First-principles data

HSE run on amorphous Zr2Al2O7, N on O's site (remark: this method missed its lab check; a learned potential made the glass) finished: 1σ site-to-site variation in the vertical trap level above E_V, charge state change 0 to -1 = 0.35 eV, 1σ site-to-site variation in the vertical trap level above E_V, charge state change -1 to 0 = 0.49 eV
r2SCAN+U run on Fe0.75In1.25O3 [R-3c, no. 167], configurationally random alloy finished: average magnitude of the local Fe spin moment (atomic spheres) = 3.95 Bohr magnetons, average magnitude of the local O spin moment (atomic spheres) = 0.08 Bohr magnetons
rVV10 run on HfTiSSe3 [Pm, no. 6], 2D sheet, 1 layer finished: cleavage energy = 0.41 J m⁻²
SevenNet-l3i5 (machine-learned potential) run on lanthanum lutetium oxide [P-6m2, no. 187] finished: ΔH_f = -3.30 eV atom⁻¹
r²SCAN run on NiCuAl2 [P4/mmm, no. 123] finished: cell volume per atom = 12.3 Å^3/atom
r²SCAN run on Sr2PtCuAl4 [Amm2, no. 38] finished: compression modulus = 59 GPa
r²SCAN run on FeIr2Zn [P4/mmm] finished: iron site moment = 3.42 Bohr magnetons, iridium site moment = 0.54 Bohr magnetons
r²SCAN run on YNi3Si3 [I4/mmm, no. 139] finished: avg. Bader charge (Y) = 1.74 e, avg. Bader charge (Ni) = -0.70 e, avg. Bader charge (Si) = 0.12 e
r2SCAN+rVV10 run on RuBr2Cl2 [Cmmm], 99Ru Mössbauer spectrum finished: isomeric shift of ruthenium referred to Ru metal = -0.41 mm/s, Ru Mössbauer quadrupole coupling constant e²qQ = 0.39 mm/s, V_zz(Ru) = 4.98 ×10²¹ V/m², Ru quadrupolar asymmetry parameter η_Q = 0.39
r²SCAN run on Ti4Fe [I4/m] finished: compression modulus = 115 GPa
r²SCAN run on MnNiP2 [Pmc21], no spin finished: density = 6.30 g/cc, cohesive energy E_c = 4.10 eV atom⁻¹, density of states at the Fermi energy = 0.712 per eV per atom
r2SCAN+U run on MgNiGe2O6 [C2/c, no. 15] finished: E_above_hull = 13 meV per atom, density = 4.98 g/cc
HSE run on cubic dimagnesium silicide, +1% biaxial strain in the (111) plane finished: calculated energy band gap = 0.53 eV; vs experiment: unstrained Mg2Si (anti-fluorite, Fm-3m): band gap 0.78 eV
r²SCAN run on MgCd7SSe7 [P3m1, no. 156], -0.5% biaxial strain in the (0001) plane finished: minimum optical phonon frequency ω_min at the Γ point (imaginary modes negative) = 17.45 cm^-1
HSE run on InSiS3 [P-31m, no. 162] finished: calculated energy band gap = 2.11 eV
r2SCAN+rVV10 run on ZrSnSeS3 [Pmn21, no. 31] finished: hole effective mass along the c axis = 0.48 mₑ, hole mass along the a-axis = 2.3 mₑ, hole effective mass along the b axis = 9.9 mₑ